crystal  space group  system  theory  result
Cd2SnSiAs4  I-4  (001) surface, ending in half a plane of As over CdSi and, on the other side, ending in half a plane of As over CdSn  r2SCAN+rVV10  mean surface energy 0.88 J/m²; mean tensile surface stress averaged over directions 1.1 N/m
Ge1 S4 Tl2  P21/c  -  r2SCAN+rVV10  density 5.46 g/cm³; energy above competing phases 35 meV/atom; cohesive energy 3.40 eV/atom
Pt1 Rh1 Ta6  Pm-3  -  r2SCAN meta-GGA  nearest neighbours (Ta–Ta) 2.57 Å; nearest neighbours (Ta–Pt) 2.88 Å; nearest neighbours (Ta–Rh) 2.88 Å
Cl6 Cu1 In1 Na1  C2  -  HSE06 hybrid DFT  computed band gap 2.9 eV